crystal, symmetry, system, functional, remark, result
Si0.4N0.4O0.2 glass, -, "S dopant on a N site (S(N)), site-to-site average", HSE06, this method failed its lab check in oxides; a learned potential made the glass; the carrier often lies away from the defect; often metastable, (2+/+) CTL above the VBM -0.05 eV; (2+/+) CTL below the CBM 4.74 eV
orthorhombic Ca2PdO4, "Pbam, no. 55", Pd vacancy (V(Pd)), r²SCAN with HSE06 band edges, further charges may be stable, (0/-) CTL above the VBM 0.51 eV; (0/-) CTL below the CBM 1.93 eV; (-/2-) CTL above the VBM 1.65 eV; (-/2-) CTL below the CBM 0.79 eV; (2-/3-) CTL above the VBM 1.97 eV; (2-/3-) CTL below the CBM 0.47 eV
monoclinic CaAl2O4, "P21/m, no. 11", Al self-interstitial (Al(i)), DD-RSH-CAM, -, (3+/2+) CTL above the VBM 4.45 eV; (3+/2+) CTL below the CBM 4.32 eV; (2+/+) CTL above the VBM 5.25 eV; (2+/+) CTL below the CBM 3.53 eV; (+/0) CTL above the VBM 7.51 eV; (+/0) CTL below the CBM 1.26 eV
orthorhombic Sr2ZrO4, "Pbam, no. 55", Zr antisite on the Sr site (Zr(Sr)), r²SCAN with HSE06 band edges, further charges may be stable, (2+/+) CTL above the VBM 4.39 eV; (2+/+) CTL below the CBM 0.72 eV
CdZnTe2, Cm, "Te vacancy, site 2a at 0.31 0 0.32", DD-RSH-CAM, further charges may be stable, (2+/0) CTL above the VBM 1.01 eV; (2+/0) CTL below the CBM 1.27 eV
orthorhombic CuHgSeBr, "Pmma, no. 51", Cu vacancy (V(Cu)), DD-RSH-CAM, further charges may be stable, (0/-) CTL above the VBM 1.13 eV; (0/-) CTL below the CBM 1.42 eV
beta-Cs2I4O11, -, "S dopant on an O site (S(O)), 4e site (0.4, 0.03, 0.61)", r²SCAN with HSE06 band edges, further charges may be stable, (4+/2+) CTL above the VBM 1.19 eV; (4+/2+) CTL below the CBM 3.14 eV; (2+/0) CTL above the VBM 1.40 eV; (2+/0) CTL below the CBM 2.93 eV
cubic ordered Ga0.75Al0.25N, "P-43m, no. 215", N vacancy (V(N)), r²SCAN with HSE06 band edges, -, (3+/2+) CTL above the VBM 0.42 eV; (3+/2+) CTL below the CBM 3.21 eV; (2+/+) CTL above the VBM 0.54 eV; (2+/+) CTL below the CBM 3.09 eV; (+/0) CTL above the VBM 3.20 eV; (+/0) CTL below the CBM 0.43 eV
monoclinic YSc3Se6, "P21/m, no. 11", Zr dopant on an Y site (Zr(Y)), r²SCAN with HSE06 band edges, -, (+/0) CTL above the VBM 1.09 eV; (+/0) CTL below the CBM 0.08 eV
cubic Ba2GaNbO6, "Fm-3m, no. 225", O self-interstitial (O(i)), r²SCAN with HSE06 band edges, further charges may be stable, (+/0) CTL above the VBM 0.93 eV; (+/0) CTL below the CBM 3.88 eV; (0/2-) CTL above the VBM 3.28 eV; (0/2-) CTL below the CBM 1.53 eV
V2O5, Cmcm, "F on O's site, site 8f at 0 0.04 0.12", HSE06, -, (+/0) CTL above the VBM 2.48 eV; (+/0) CTL below the CBM 1.22 eV
CaZn3O4, Cm, "Al on Zn's site, site 2a at 0.5 0 0.49", r²SCAN with HSE06 band edges, -, (+/0) CTL above the VBM 2.98 eV; (+/0) CTL below the CBM 0.04 eV
monoclinic Ba3As14, "P21/c, no. 14", "S dopant on an As site (S(As)), 4e site (0.39, 0.56, 0.82)", r²SCAN+rVV10 with HSE06 band edges, -, (+/0) CTL above the VBM 0.93 eV; (+/0) CTL below the CBM 0.83 eV; (0/-) CTL above the VBM 1.34 eV; (0/-) CTL below the CBM 0.41 eV
cubic Sc2O3, Ia-3, interstitial H, r2SCAN, -, (+/-) CTL above the VBM 2.97 eV
monoclinic ordered MgSiAs1.5P0.5, "C2, no. 5", "As vacancy (V(As)), Wyckoff position 2a (0, 0.7, 0)", r²SCAN with HSE06 band edges, -, (3+/2+) CTL above the VBM 0.16 eV; (3+/2+) CTL below the CBM 1.67 eV; (2+/+) CTL above the VBM 0.21 eV; (2+/+) CTL below the CBM 1.62 eV; (+/0) CTL above the VBM 0.71 eV; (+/0) CTL below the CBM 1.13 eV
ε-Bi2O3, "Pccn, no. 56", "C dopant on an O site (C(O)), 8e site (0.13, 0.06, 0.83)", r²SCAN with HSE06 band edges, further charges may be stable, (4+/2-) CTL above the VBM 2.39 eV; (4+/2-) CTL below the CBM 0.88 eV
cubic Zn3BeSe4, "P-43m, no. 215", Se antisite on the Zn site (Se(Zn)), r²SCAN with HSE06 band edges, further charges may be stable, (2+/+) CTL above the VBM 0.25 eV; (2+/+) CTL below the CBM 2.73 eV; (+/0) CTL above the VBM 0.69 eV; (+/0) CTL below the CBM 2.29 eV; (0/2-) CTL above the VBM 1.89 eV; (0/2-) CTL below the CBM 1.10 eV
triclinic AgZn3InS5, "P1, no. 1", "S vacancy (V(S)), Wyckoff position 1a (0.39, 0.02, 0.99)", HSE06, further charges may be stable, (2+/0) CTL above the VBM 0.85 eV; (2+/0) CTL below the CBM 1.55 eV
monoclinic TeSeO4, "Cc, no. 9", "N dopant on an O site (N(O)), Wyckoff position 4a (0.19, 0.39, 0.18)", r²SCAN with HSE06 band edges, further charges may be stable, (+/-) CTL above the VBM 0.96 eV; (+/-) CTL below the CBM 3.23 eV
Zn2GeSiN4, P21, Si vacancy, r²SCAN with HSE06 band edges, further charges may be stable, (3-/4-) CTL above the VBM 3.73 eV; (3-/4-) CTL below the CBM 0.43 eV
olivine-type Mg2SiS4, -, "F dopant on a S site (F(S)), crystallographic site 4c, frac. coords. [0.41, 0.25, 0.26]", HSE06, -, (+/-) CTL above the VBM 2.77 eV; (+/-) CTL below the CBM 1.26 eV
orthorhombic SrLaAgSe2S, "Cmcm, no. 63", Y dopant on a Sr site (Y(Sr)), DD-RSH-CAM, -, (+/0) CTL above the VBM 2.51 eV; (+/0) CTL below the CBM 0.05 eV
monoclinic Ge(SO3)2, "P21/c, no. 14", Ga dopant on a Ge site (Ga(Ge)), r²SCAN with HSE06 band edges, further charges may be stable, (0/-) CTL above the VBM 2.16 eV; (0/-) CTL below the CBM 2.91 eV
kiddcreekite Cu6SnWS8, -, Mg dopant on a Cu site (Mg(Cu)), r²SCAN with HSE06 band edges, further charges may be stable, (+/0) CTL above the VBM 1.07 eV; (+/0) CTL below the CBM 0.53 eV
tetragonal LaBiCu2O2Se2, "P4mm, no. 99", "Se vacancy (V(Se)), Wyckoff position 1a (0, 0, 0.48)", DD-RSH-CAM, further charges may be stable, (2+/0) CTL above the VBM 0.91 eV; (2+/0) CTL below the CBM 0.39 eV
monoclinic Ba2Si3O8, "P21/c, no. 14", "Al dopant on a Si site (Al(Si)), 4e site (0.47, 0.68, 0.31)", HSE06, -, (0/-) CTL above the VBM 1.23 eV; (0/-) CTL below the CBM 5.07 eV
tetragonal CdIn2GeAs4, "I-42m, no. 121", Al dopant on a Ge site (Al(Ge)), r²SCAN+rVV10 with HSE06 band edges, -, (0/-) CTL above the VBM 0.02 eV; (0/-) CTL below the CBM 0.45 eV
triclinic MgGe2O5, "P-1, no. 2", Al dopant on a Mg site (Al(Mg)), HSE06, -, (+/0) CTL above the VBM 4.63 eV; (+/0) CTL below the CBM 0.03 eV
rhombohedral Ba3(AsO4)2, "R-3m, no. 166", "K dopant on a Ba site (K(Ba)), crystallographic site 6c, frac. coords. [0, 0, 0.21]", DD-RSH-CAM, further charges may be stable, (+/0) CTL above the VBM 1.46 eV; (+/0) CTL below the CBM 6.85 eV; (0/-) CTL above the VBM 2.21 eV; (0/-) CTL below the CBM 6.11 eV
CsHoCdTe3, Cmcm, interstitial H, r²SCAN+rVV10 with HSE06 band edges, further charges may be stable; 4f levels left out, (+/-) CTL above the VBM 0.95 eV; (+/-) CTL below the CBM 1.25 eV
O0.6La0.4 glass, -, "Pt interstitial (Pt(i)), site-to-site average", r2SCAN, the same calculation in HSE06 failed its lab check; a learned potential made the glass, (4+/3+) CTL above the VBM 0.33 eV; (3+/2+) CTL above the VBM 0.39 eV; (2+/+) CTL above the VBM 1.87 eV; (+/0) CTL above the VBM 0.95 eV; (0/-) CTL above the VBM 3.13 eV; (4+/2+) CTL above the VBM 0.36 eV
scheelite-type SrMoO4, -, Mo antisite on the Sr site (Mo(Sr)), HSE06, -, (2+/+) CTL above the VBM 2.27 eV; (2+/+) CTL below the CBM 2.98 eV; (-/2-) CTL above the VBM 4.92 eV; (-/2-) CTL below the CBM 0.33 eV